Simulation summary

cubic Ru<sub>7</sub>Ta (space group Fm-3m); DFT-r2SCAN; volume of the conventional unit cell (Z = 4) 450.8 Å³
monoclinic FeNiNa<sub>2</sub>O<sub>4</sub> (space group P2/m); r2SCAN+U; unit cell volume (8 atoms) 82.24 Å³; volume per atom 10.28 Å³